With HSE, we obtain for Na₆K₃SbAs₂O₁₂ (I222) a unit cell volume (48 atoms) of 757.3 Å³.

Calculations on BaO (P4/nmm) with MACE-MPA-0+D3(BJ) (machine-learned potential) yield a unit cell volume of 87.06 Å³ and a number of atoms in the cell of 4.

With vdW-DF3-opt1, we obtain for SnBa₆GeO₂ (Fm3̄m) a unit cell volume of 1226 Å³ and a number of formula units Z of 4.

Calculations on CuDyBaTe₃ (Cmcm) with HSE yield a unit cell volume (Z = 4) of 753.4 Å³ and a volume per atom of 31.39 Å³.